Calculated properties

Cr1 Pd14 V1 [P4/mmm] by r²SCAN → formation energy relative to the convex hull 11 meV per atom, atomisation energy per atom 4.23 eV atom⁻¹, DOS at the Fermi level 1.23 per eV per atom, bare electronic specific heat coefficient γ 46.4 mJ/(mol K²), calculated density 11.22 g/cc